Calculated properties

## Rh2YB2 in I4/mmm, No. 139
DFT (r2SCAN) results
bulk elastic modulus: 128 GPa

## ZnAuF5 in P-1
DFT (r2SCAN) results
rigidity modulus: 20.1 GPa
E: 51.5 GPa
Poisson's ratio ν: 0.28
calculated density: 6.09 g/cm^3
inverse volume compressibility: 31.9 GPa
elastic anisotropy (universal index): 4.8

## Cu2BiYO2Se2 in P4mm, No. 99
DFT (r2SCAN) results
hole effective mass in the ab plane: 1.4 m_e
effective mass of holes in the c direction: 3.1 m_e

## Ga3In2As4Sb in R3m, No. 160, under biaxial strain of -2% in the (0001) plane
PET-OMAD-S (machine-learned potential) results
remark: without LO-TO splitting
maximum zone-center phonon frequency (no LO-TO splitting): 253 cm-1